{"compound": "(211) orthorhombic YFe4Si2 surface", "space_group": "Pnnm", "method": "DFT-r2SCAN", "work function [eV]": 3.98}
{"compound": "(110) tetragonal BaIr8P4 surface", "space_group": "I4/m", "system": "22.0 Å thick film", "method": "HSEsol", "work function [eV]": 5.29}
{"compound": "(031) orthorhombic VNi2P3 surface", "space_group": "Pnma", "system": "without spin polarization", "method": "DFT-r2SCAN", "work function [eV]": 5.03}
{"compound": "(001) monoclinic PtPd3Ag2 surface", "space_group": "P2_1/m", "system": "8.4 Å thick film", "method": "vdW-DF-C09", "work function [eV]": 4.85}